We ran r²SCAN+rVV10 on the (10-14) surface of VSb2I2 (R-3m) and found that its surface formation energy is 0.50 J/m^2.
We ran r²SCAN on Ba3Ti3O6(BO3)2 (10-11) (P-62m) (remark: may be polar) and found that its surface formation energy is 1.22 J/m^2.
When the (101) surface of ScCuSi (Pnma) is calculated with r²SCAN, the surface formation energy is 1.51 J/m^2.
We ran r²SCAN+rVV10 on SbAsSe3 (101) (Pnma) and found that its surface formation energy is 0.23 J/m^2.
When spinel CdAl2O4 (110) is calculated with r²SCAN, the surface formation energy is 1.62 J/m^2.
We ran r²SCAN on Hf2ZrGeO8 (112) (I-42m) and found that its surface formation energy is 1.59 J/m^2.
When Mn5GeB2 (001) (I4/mcm) (outermost layer a half-occupied layer of Ge, subsurface 2 Mn) is calculated with r²SCAN, the surface formation energy is 1.59 J/m^2.
When the (11-20) surface of KCaSbI6 (P312) (11.8 Å film) is calculated with AM05 (remark: doubtful: it includes the strain energy of another functional's geometry), the surface formation energy is 0.15 J/m^2.
We ran r²SCAN+rVV10 on a (001) slab of calcium mercury arsenide (Ca2HgAs2) (Cmc2_1) (remark: may be polar) and found that its surface formation energy is 0.81 J/m^2.
We ran r²SCAN+rVV10 on a (001) slab of Y-Co-Bi compound Y6CoBi2 (Imm2) and found that its surface formation energy is 1.06 J/m^2.
We ran r²SCAN on the (310) surface of CdZn2O3 (Cmc21) and found that its surface formation energy is 1.03 J/m^2.
We ran r²SCAN on a (102) slab of praseodymium tantalum oxide (PrTa3O9) (P2_1/m) and found that its surface formation energy is 1.05 J/m^2.